r2SCAN+U shifted to the HSE06 gap gives SrMgCo2F8 (P2/m) an optical absorption edge at 1 μm⁻¹ (direct transitions only) of 5.30 eV, a calculated E_onset − E_g of 0.11 eV, an optical absorption edge at 10 μm⁻¹ (direct transitions only) of 7.37 eV, a linear absorption coefficient (direct transitions, 589 nm) of 0.00 per μm and an ideal PCE at 0.5 μm absorber thickness (direct transitions only) of 0.0 %. r²SCAN gives Ca3MgNi14 intermetallic (R3m) an E_form of -0.11 eV atom⁻¹. r²SCAN predicts that NiCu5Zn4 intermetallic (P4/mmm) has a Ni local moment of 0.27 Bohr magnetons. HSE gives NiCu4Al5 intermetallic (P4/mmm) a calculated band-gap energy of 0.00 eV. r2SCAN+U predicts that Er5Mo2O12 (erbium molybdenum oxide) (C2) has a Pugh's ratio B/G of 2.36, a longitudinal elastic wave velocity (v_l) of 5.73 km s⁻¹, a shear wave velocity of 2.98 km s⁻¹, a mean sound velocity v_m of 3.33 km s⁻¹, a characteristic Debye temperature Θ of 424 K and a minimum lattice thermal conductivity κ_min of 1.2 W/(m·K). r²SCAN predicts that Sc4CoGa (C2/c) has a per-atom electron population of the occupied Ga(4p) states of 2.9 and a Ga 4p-band center vs. E_F (occupied states) of -1.86 eV. r2SCAN+rVV10 predicts that YCu5S4 (yttrium copper sulfide) (P-31m) has a V/N of 16.6 Å³/atom. HSE gives the inner-shell 4f7/2 electrons of Pt atoms in 1T-PtS2 (P-3m1) an E_B referred to the valence-band maximum (VBM) of 72.02 eV.